Computed values

Er2RhPt (space group #123); r²SCAN; unit-cell volume (Z = 1) 78.88 Å³
AlGaSb2 (space group #115); PBEsol; unit cell volume 115.3 Å³; number of formula units Z 1; volume per atom 28.82 Å³
LaMgGaTe4 (space group #62); r2SCAN+rVV10; conventional cell volume (28 atoms) 966.8 Å³; volume per atom 34.53 Å³
thallium mononitrate (space group #160); rMS-RPBEl; conventional cell volume (hexagonal axes) 309.8 Å³; number of formula units Z 3
HfNiGe (space group #129); r²SCAN; unit cell volume (6 atoms) 91.92 Å³; volume per atom 15.32 Å³
vacancy-ordered double perovskite caesium hexachloroplumbate(IV) (space group #225); PBE; volume of the conventional unit cell (36 atoms) 1274 Å³
wurtzite zinc(II) sulfide; PBE+D3(BJ); unit cell volume (Z = 2) 78.33 Å³
Cd5TeS4 (space group R3m); r2SCAN+rVV10; unit cell volume (hexagonal axes, 30 atoms) 802.8 Å³
Sc3N2 (space group #12); r²SCAN; unit cell volume (Z = 2) 141.4 Å³; volume per atom 14.14 Å³
Mg3ZnF8 (space group #71); PET-MAD-S 1.6+D3(BJ) (machine-learned potential); unit cell volume 261.2 Å³; number of atoms in the cell 24
scandium dioxide (space group #12); r2SCAN+D3(BJ); volume of the unit cell 125.3 Å³; number of atoms in the cell 12
Na4Cu3NiF12 (space group #229); PBE+U; volume of the unit cell 512.4 Å³; number of formula units Z 2